DFT results

PBE force theorem, mean field predicts that TiFe3Co4 (Im-3m) (transition: Curie) has a mean-field Curie temperature by the force theorem of 1704 K. PBE force theorem, mean field gives Lu6VSb2 (P-62m) (transition: Curie) a mean-field Curie temperature by the force theorem of 95 K. PBE force theorem, mean field predicts that MnCo2B (Pnma) (transition: Curie) has a mean-field Curie temperature by the force theorem of 1125 K. PBE force theorem, mean field predicts that CsCr5Se8 (C2/m) (transition: Curie) has a mean-field Curie temperature by the force theorem of 353 K.